DFT results

At the HSE06 + spin-orbit coupling level, holes in Zr2TiNi2Pd2As4 (space group Pm) shows a S (600 K, doping 1e+18 cm⁻³) of 3 uV/K, a S (600 K, doping 1e+19 cm⁻³) of 3 uV/K, a S (600 K, doping 1e+20 cm⁻³) of 13 uV/K and a S (600 K, doping 1e+21 cm⁻³) of 41 uV/K.

According to HSE06 + spin-orbit coupling, holes in CdIn4Sb4Se (space group R3m) has a S (600 K, doping 1e+19 cm⁻³) of 170 uV/K and a S (600 K, doping 1e+20 cm⁻³) of 80 uV/K.

At the r²SCAN + spin-orbit coupling level, p-type carriers in S1 Sb2 Se2 (space group R-3m) (remark: The undoped crystal's own electrons and holes change the coefficient by 10 μV/K or more up to 10¹⁸ per cm³ at 300 K, up to 10¹⁹ at 600 K and up to 10²⁰ at 900 K, and the second set's often at heavier doping and lower temperature too. Those values hang on the gap, and on giving electrons and holes the same relaxation time. r2SCAN usually makes a gap too narrow. HSE06 gives these bands a gap of 0.18 eV) shows a S (600 K, doping 1e+19 cm⁻³) of 215 uV/K, a S (600 K, doping 1e+20 cm⁻³) of 191 uV/K and a S (600 K, doping 1e+21 cm⁻³) of 82 uV/K.

At the r²SCAN + spin-orbit coupling level, p-type carriers in inverse spinel magnesium indate (space group Imma) shows a S (600 K, doping 1e+18 cm⁻³) of 854 uV/K, a S (600 K, doping 1e+19 cm⁻³) of 656 uV/K, a S (600 K, doping 1e+20 cm⁻³) of 458 uV/K and a S (600 K, doping 1e+21 cm⁻³) of 264 uV/K.

According to HSE06 + spin-orbit coupling, electrons in Li2Ta4O11 (space group R-3c) has a S (600 K, doping 1e+18 cm⁻³) of -708 uV/K, a S (600 K, doping 1e+19 cm⁻³) of -510 uV/K, a S (600 K, doping 1e+20 cm⁻³) of -312 uV/K and a S (600 K, doping 1e+21 cm⁻³) of -114 uV/K.

According to r²SCAN + spin-orbit coupling, electron carriers in brookite titania has a S (600 K, doping 1e+18 cm⁻³) of -672 uV/K, a S (600 K, doping 1e+19 cm⁻³) of -474 uV/K, a S (600 K, doping 1e+20 cm⁻³) of -278 uV/K and a S (600 K, doping 1e+21 cm⁻³) of -101 uV/K.

According to HSE06 + spin-orbit coupling, electron carriers in C$_2$H$_8$Li$_2$N$_{10}$O$_3$ (space group P-1) (remark: The electrons are so heavy that they may hop rather than move in bands, which the calculation assumes) has a S (600 K, doping 1e+18 cm⁻³) of -715 uV/K, a S (600 K, doping 1e+19 cm⁻³) of -517 uV/K, a S (600 K, doping 1e+20 cm⁻³) of -318 uV/K and a S (600 K, doping 1e+21 cm⁻³) of -110 uV/K.

According to r²SCAN + spin-orbit coupling, holes in Na3Ga(HPO4)(PO4)(OH) (space group C2/m) (remark: The holes are so heavy that they may hop rather than move in bands, which the calculation assumes) has a S (600 K, doping 1e+18 cm⁻³) of 767 uV/K, a S (600 K, doping 1e+19 cm⁻³) of 569 uV/K, a S (600 K, doping 1e+20 cm⁻³) of 370 uV/K and a S (600 K, doping 1e+21 cm⁻³) of 167 uV/K.

At the r²SCAN + spin-orbit coupling level, p-type carriers in In1 O3 Sc1 (space group R-3) shows a S (600 K, doping 1e+18 cm⁻³) of 855 uV/K, a S (600 K, doping 1e+19 cm⁻³) of 656 uV/K, a S (600 K, doping 1e+20 cm⁻³) of 458 uV/K and a S (600 K, doping 1e+21 cm⁻³) of 261 uV/K.

At the HSE06 + spin-orbit coupling level, holes in CaIn2 (space group P63/mmc) shows a S (600 K, doping 1e+18 cm⁻³) of -24 uV/K, a S (600 K, doping 1e+19 cm⁻³) of -24 uV/K, a S (600 K, doping 1e+20 cm⁻³) of -21 uV/K and a S (600 K, doping 1e+21 cm⁻³) of 15 uV/K.

At the r²SCAN + spin-orbit coupling level, p-type carriers in H-lanthanum orthoborate shows a S (600 K, doping 1e+18 cm⁻³) of 667 uV/K, a S (600 K, doping 1e+19 cm⁻³) of 469 uV/K, a S (600 K, doping 1e+20 cm⁻³) of 274 uV/K and a S (600 K, doping 1e+21 cm⁻³) of 108 uV/K.

According to HSE06 + spin-orbit coupling, electron carriers in huntite-type yttrium gallium borate has a S (600 K, doping 1e+18 cm⁻³) of -566 uV/K, a S (600 K, doping 1e+19 cm⁻³) of -371 uV/K, a S (600 K, doping 1e+20 cm⁻³) of -204 uV/K and a S (600 K, doping 1e+21 cm⁻³) of -84 uV/K.

At the HSE06 + spin-orbit coupling level, p-type carriers in Ga1 Nb1 O6 Sr2 (space group I4/m) shows a S (600 K, doping 1e+18 cm⁻³) of 796 uV/K, a S (600 K, doping 1e+19 cm⁻³) of 597 uV/K, a S (600 K, doping 1e+20 cm⁻³) of 400 uV/K and a S (600 K, doping 1e+21 cm⁻³) of 206 uV/K.

At the HSE06 + spin-orbit coupling level, electrons in Ba2HfSe2S2 (space group I4/mmm) shows a S (600 K, doping 1e+18 cm⁻³) of -505 uV/K, a S (600 K, doping 1e+19 cm⁻³) of -307 uV/K and a S (600 K, doping 1e+20 cm⁻³) of -115 uV/K.

According to HSE06 + spin-orbit coupling, electron carriers in Bi1 Ga2 S4 (space group P4/nnc) has a S (600 K, doping 1e+18 cm⁻³) of -696 uV/K, a S (600 K, doping 1e+19 cm⁻³) of -497 uV/K, a S (600 K, doping 1e+20 cm⁻³) of -297 uV/K and a S (600 K, doping 1e+21 cm⁻³) of -87 uV/K.

According to r²SCAN + spin-orbit coupling, electrons in SnO (space group Pbcm) has a S (600 K, doping 1e+18 cm⁻³) of -609 uV/K, a S (600 K, doping 1e+19 cm⁻³) of -412 uV/K, a S (600 K, doping 1e+20 cm⁻³) of -225 uV/K and a S (600 K, doping 1e+21 cm⁻³) of -81 uV/K.